| Compound | Symmetry | Case | Functional | Remark | Result | experimental value |
|---|---|---|---|---|---|---|
| RaCsI3 | P6_3/mmc, hexagonal | - | r2SCAN+rVV10 | - | density 5.19 g/cm³; cohesive energy 3.26 eV/atom | - |
| MoMgLi6O6F2 | Fm-3m, cubic | - | r2SCAN, of the electrons alone | - | refractive index 1.891; birefringence 0.000 | - |
| BAlP2 | R3m, rhombohedral | - | PBEsol | without LO-TO splitting | top optical phonon 706 cm⁻¹ | - |
| Ba2K2OTe2 | I4/mmm, tetragonal | - | r²SCAN | - | energy of formation -1.86 eV per atom | - |
| Hf2Ge2Te5Se | Cm | gap: G0W0, wavelength: 1064, thickness: 500 | an independent-particle absorption spectrum (r2SCAN+rVV10, shifted to G0W0's gap) | - | calculated height of the onset of absorption above the band gap 0.32 eV; absorption coefficient at 1064 nm 3.97 per μm; refractive index at 1064 nm 4.01; birefringence at 1064 nm 1.040 | - |
| UCe2O5 | R-3m, rhombohedral | - | r2SCAN+U | the magnetic order is undecided | net moment 0.50 μB per atom | - |
| CuSe2Cl | I212121 | - | r2SCAN+rVV10 | - | net moment 0.00 μB per atom | - |
| TlAu(CN)4 | C2/m | gap: HSE06, wavelength: 589, thickness: 500 | an independent-particle absorption spectrum (r2SCAN, shifted to HSE06's gap) | - | calculated height of the onset of absorption above the band gap 0.21 eV; spread of the onset of absorption between polarisations 0.73 eV | - |
| ZnTe with a MgTe content of 45% and nitrogen doping of 10^16 cm⁻³, for a growth temperature of 1000 °C and an anion share of 0.3 | - | - | VASP (PBEsol with hybrid band edges) | - | log10 of the holes per cm³ 15.91; log10 of the compensating charge per cm³ 14.98; supersaturation -0.358 eV | - |
| CuAu-ordered Ga0.5Al0.5N | P-4m2, tetragonal | +1.6% biaxial strain in the (001) plane | PBEsol | - | hole mass (harmonic mean over directions) 0.524 m_e; shear modulus (Hill average) 110.2 GPa; Young's modulus (Hill average) 275.4 GPa; elastic constant C11 364.5 GPa; elastic constant C12 48.62 GPa | - |
| BaPbSn2O6 | P4/mmm | at 5 GPa | HSE06@PBE | - | calculated smallest direct gap 4.019 eV | - |
| VFeP | Pnma | no spin | r²SCAN | - | volume 11.2 Å³ per atom | - |
| CsH3 | P4/mmm, tetragonal | - | HSE06, of the electrons alone, at long wavelengths | - | birefringence 0.250; refractive index 1.802 | - |
| LaSbSiO6 | P312, trigonal | - | r2SCAN, of the electrons alone, at long wavelengths | - | refractive index 1.893; birefringence 0.042 | - |
| ordered Sn0.5Ge0.5C | - | neutral vacant C site (Va(C)) (next to 2 Ge and 1 Sn) in a sheet, 32-atom cell | PBEsol | - | electron affinity 4.00 eV | - |
| SnPbS2 | P2_1, monoclinic | - | HSE06 | - | calculated band gap 1.18 eV | SnPbS2 (Pnma): optical gap 1.05 eV |